Calculated properties

tetragonal HfMoN in P4/nmm; r2SCAN, harmonic; top of the phonon spectrum by r2SCAN 589 cm⁻¹; lowest phonon among the waves that double the cell (negative if imaginary) by r2SCAN 60 cm⁻¹; ratio of the lowest phonon gap's upper edge to its lower (1 if there is no gap) by r2SCAN 1.35; harmonic heat capacity per volume at 298 K by r2SCAN 2.61 MJ/(m³·K)
monoclinic CaO$_{6}$SbSr$_{2}$ in P2$_{1}$/c; r2SCAN, harmonic; top of the phonon spectrum by r2SCAN 690 cm⁻¹; lowest phonon among the waves that double the cell (negative if imaginary) by r2SCAN 58 cm⁻¹; ratio of the lowest phonon gap's upper edge to its lower (1 if there is no gap) by r2SCAN 1.29; harmonic heat capacity per volume at 298 K by r2SCAN 2.4 MJ/(m³·K)